Simulation summary

| crystal | space group | system | functional | result |
|---|---|---|---|---|
| BaRh3Ga2 | P6/mmm | (10-10) surface | DFT (r2SCAN) | surface formation energy 1.40 J m⁻² |
| Cu2InF8 | I422 | - | DFT (r2SCAN) | cell volume per atom 12.3 Å³/atom |
| ScCoPdIn | P4/nmm, no. 129 | - | DFT (r2SCAN) | mass per unit volume 8.22 g/cm³; E<sub>compound</sub> − E<sub>competing</sub> phases 34 meV per atom; cohesive energy 4.39 eV/atom; electronic density of states at the Fermi level N(E<sub>F</sub>) 0.38 per eV per atom |
| TaMoRu3Ir3 | P-6m2 | - | DFT-PBEsol | compression modulus 342 GPa |
| MgGeSb<sub>2</sub> | I-42d, no. 122 | substitutional aluminum impurity at the germanium site | r²SCAN+rVV10 with HSE06 band edges | acceptor ionization energy (-1/0) 0.02 eV; acceptor level (-1/0) below E<sub>c</sub> 0.98 eV |
| V<sub>5</sub>Ru<sub>6</sub>Si | P2/m, no. 10 | - | DFT (r2SCAN) | 3d-projected electron count per V site in the occupied bands 3.8; DOS-weighted average of E − E<sub>F</sub> over occupied V 3d states -2.55 eV; 4d-projected electron count per Ru site in the occupied bands 7.4; DOS-weighted average of E − E<sub>F</sub> over occupied Ru 4d states -3.24 eV; 3p-projected electron count per Si site in the occupied bands 2.9; DOS-weighted average of E − E<sub>F</sub> over occupied Si 3p states -4.74 eV |
| C<sub>15</sub>H<sub>14</sub>BrN<sub>3</sub>O<sub>4</sub> | P2<sub>1</sub>, no. 4 | - | r²SCAN+rVV10 shifted to the HSE06 gap | zero-frequency electronic refractive index 1.80; electronic dielectric constant 3.22; index of refraction at 589 nm 1.85; double refraction at long wavelengths 0.261; optical birefringence at 589 nm 0.291; ν<sub>d</sub> 18 |
| ScMgAl | P63/mmc | - | DFT (r2SCAN) | ρ × λ (worst axis) 16.8 ×10⁻¹⁶ Ω m² |